{"compound": "Hf3P4Sb2Sr3", "space_group": "P-1", "method": "DFT-HSE06", "volume of the unit cell [Å³]": 300.5, "number of atoms in the cell": 12, "volume per atom [Å³]": 25.05}
{"compound": "NbC2", "space_group": "P6/mmm", "method": "DFT-PBEsol", "volume of the unit cell (3 atoms) [Å³]": 26.35, "volume per atom [Å³]": 8.783}
{"compound": "Cd2Mg5S7", "space_group": "R3m", "method": "DFT-r2SCAN", "volume of the unit cell (hexagonal axes, Z = 3) [Å³]": 984.8, "volume per atom [Å³]": 23.45}
{"compound": "C5Hf3Nb3", "space_group": "Cm", "method": "DFT-PBE", "volume of the unit cell (Z = 2) [Å³]": 284.8, "volume per atom [Å³]": 12.95}